Computed values

| compound | method | remark | phonon entropy S_ph (T = 300 K) [k_B per atom] | phonon zero-point energy [meV atom⁻¹] |
|---|---|---|---|---|
| amorphous boron-carbon-hydrogen (28 at.% B, 65 at.% C and 7 at.% H, 1.862 g/cc) | r2SCAN+rVV10 | a learned potential made the glass | 0.840 | 155 |
| a-Zn0.62W0.2Ga0.18O1.49 | r2SCAN+rVV10 | a learned potential made the glass | 2.71 | 65.6 |